- In in I4/mmm: vdW-DF2 resistivity times mean free path, ρλ (in the basal plane) 8.435 10⁻¹⁶ Ω m², resistivity times mean free path, ρλ (along c) 10.73 10⁻¹⁶ Ω m²
- RbAgUSe3 in #63: r2SCAN+rVV10 (remark: without LO-TO splitting) highest zone-center phonon 192 cm⁻¹